| formula | symmetry | case | theory | remark | result |
|---|---|---|---|---|---|
| Lu₃SnC(111) | Pm-3m | terminated by a half layer of C, with Lu₃Sn beneath | r2SCAN | - | work function 4.19 eV |
| Co9Te16 | P2/m | - | r2SCAN | - | formation energy -0.14 eV/atom |
| beta-tungsten disilicide | - | W 4f7/2 core-level photoemission | HSE06 | - | binding energy from the valence band top 31.38 eV |
| CaFeSbO₅ | C2/c | - | r2SCAN+U | elastically unstable | elastic constant (C46) 56.7 GPa |